Crystal; Symmetry; Functional; Remark; Result
MoWPbSrO8; I-4; r2SCAN; -; "volume of the conventional unit cell 356.1 Å³; number of atoms in the cell 24"
C14H24Ge2; C2/m; r2SCAN+D3(BJ); -; "volume of the conventional unit cell 780.3 Å³; number of atoms in the cell 80"
WAlS4; Pmmm; PBEsol; -; "volume of the conventional unit cell 221.1 Å³; number of formula units Z 2"
GaSn2La3; P-3m1; mBEEF; -; volume of the conventional unit cell (Z = 1) 177.7 Å³
Zn3HgTe4; I-42m; r2SCAN+rVV10; -; "volume of the conventional unit cell 473.6 Å³; number of formula units Z 2"
Ag2IrBr6; R-3; rVV10; -; "volume of the conventional unit cell (hexagonal axes) 717.5 Å³; number of formula units Z 3"
YGe2; P6/mmm; BLYP; -; volume of the conventional unit cell (Z = 1) 69.95 Å³
Zr3MgP; Pm-3m; PBEsol; -; volume of the conventional unit cell (5 atoms) 115.5 Å³
NiCu; P4/mmm; WC; -; volume of the conventional unit cell (Z = 3) 64.99 Å³
AgZn3; P-6m2; WC; -; volume of the conventional unit cell (4 atoms) 58.92 Å³
SnHg2GeAs4; I-42m; LDA; -; "volume of the conventional unit cell 416.4 Å³; number of atoms in the cell 16"
Cu2La; P6/mmm; PBE; -; "volume of the conventional unit cell 63.97 Å³; number of atoms in the cell 3"
GaMnGe; P4/nmm; optB88-vdW; -; "volume of the conventional unit cell 91.45 Å³; number of atoms in the cell 6"
Zr2HfN3; Immm; MACE-MPA-0 (machine-learned potential); -; "volume of the conventional unit cell 144.5 Å³; number of atoms in the cell 12"
Hf3N2; R-3c; r2SCAN; -; "volume of the conventional unit cell (hexagonal axes) 411.7 Å³; number of atoms in the cell 30; volume per atom 13.72 Å³"
Cr2MnTeO8; Cmmm; r2SCAN; not the ground state; "volume of the conventional unit cell 243.6 Å³; number of atoms in the cell 24"
TiUO5; Pma2; r2SCAN+rVV10; -; volume of the conventional unit cell (Z = 2) 185.4 Å³
InGaAsSb; Pmm2; PBEsol; -; "volume of the conventional unit cell 113.6 Å³; number of atoms in the cell 4"
Sn2MgCaO6; Imm2; rigid-ion Morse (force field); -; "volume of the conventional unit cell 239.2 Å³; number of atoms in the cell 20"
Hf2GeP; P6_3/mmc; PBEsol; -; "volume of the conventional unit cell 147.8 Å³; number of atoms in the cell 8"
AlCrCo2; Fm-3m; PBE; -; "volume of the conventional unit cell 185.9 Å³; number of atoms in the cell 16"
Sn2NpCs3Te6; C2/m; r2SCAN+rVV10; -; volume of the conventional unit cell (Z = 2) 952.8 Å³
AlIrHfCa; F-43m; r2SCAN; -; "volume of the conventional unit cell 285.5 Å³; number of formula units Z 4; volume per atom 17.85 Å³"
SnAuCdLi; F-43m; r2SCAN+D3(BJ); -; "volume of the conventional unit cell 299.8 Å³; number of formula units Z 4"
KNa2SbCl6; R3; r2SCAN+rVV10; -; "volume of the conventional unit cell (hexagonal axes, Z = 3) 827.1 Å³; volume per atom 27.57 Å³"
Ba8Sc2Cr4Hf5Ge2V2O20; P4/mmm; r2SCAN; -; volume of the conventional unit cell (43 atoms) 672.5 Å³
NiCoCl6; R3m; rev-vdW-DF2; -; "volume of the conventional unit cell (hexagonal axes) 1522 Å³; number of formula units Z 9"
Nb10O23; P-1; r2SCAN; -; "volume of the conventional unit cell 913.4 Å³; number of atoms in the cell 66"
Cd2CaCs2S4; C2/m; r2SCAN; -; "volume of the conventional unit cell 527.3 Å³; number of atoms in the cell 18"
InGaO3; R3c; r2SCAN; -; volume of the conventional unit cell (hexagonal axes, 30 atoms) 329.7 Å³
LuSbO4; C2/c; r2SCAN+rVV10; -; "volume of the conventional unit cell (24 atoms) 284.4 Å³; volume per atom 11.85 Å³"
TiZrCa2O6; Pmm2; SevenNet-l3i5 (machine-learned potential); doubtful: it relaxed to a cell whose proportions differ from the given one's by over 8%; "volume of the conventional unit cell 140.4 Å³; number of formula units Z 1; volume per atom 14.04 Å³"